DFT results

LaTiPt2Ga (I-4m2) by HISS -> unit cell volume 198.1 Å³, number of formula units Z 2
Al3BN4 (Pmn21) by DFT (r2SCAN) -> unit cell volume 146.6 Å³, number of formula units Z 2, volume per atom 9.160 Å³
rhombohedral BaTiO3 (R3m) by PET-OMat-S (machine-learned potential) -> unit cell volume (hexagonal axes) 203.4 Å³, number of atoms in the cell 15
FGaO4S (C2/c) by r²SCAN+rVV10 -> unit cell volume 307.7 Å³, number of atoms in the cell 28
HgMgSe2 (Pna21) by hybrid DFT (HSE06) -> unit cell volume 445.9 Å³, number of formula units Z 4
CdGa2O6Sn (P-3m1) by PBE+D3(BJ) -> unit cell volume (Z = 1) 124.5 Å³
La2Ni9Zn2Al6 (R-3m) by DFT (r2SCAN) -> unit cell volume (hexagonal axes, 57 atoms) 810.0 Å³
AsITe (P3m1) by rev-vdW-DF2 -> unit cell volume (3 atoms) 95.28 Å³
HInRb (R-3m) by DFT (r2SCAN) -> unit cell volume (hexagonal axes) 517.3 Å³, number of formula units Z 6
Au2MgY (Amm2) by DFT (PBEsol) -> unit cell volume (Z = 2) 170.2 Å³, volume per atom 21.27 Å³
C2Lu2N4O (C2/c) by DFT (PBEsol) -> unit cell volume (36 atoms) 397.4 Å³
Ga2SiTeZr2 (Cmcm) by r²SCAN+rVV10 -> unit cell volume 470.4 Å³, number of formula units Z 4, volume per atom 19.60 Å³